We ran r2SCAN with HSE06 band edges on H(i) in Y4C7 (space group P21/c) (growth conditions most conducive to defect formation) and found that its formation energy with Fermi level in mid gap is 0.06 eV. We ran r²SCAN on IrP2O7 (space group P-1) and found that its bulk over shear modulus is 1.77, its longitudinal sound speed is 5.04 km/s, its transverse sound speed is 2.86 km/s, its mean sound speed is 3.18 km/s, its Debye temperature is 407 K and its minimum lattice thermal conductivity is 1.1 W/(m K).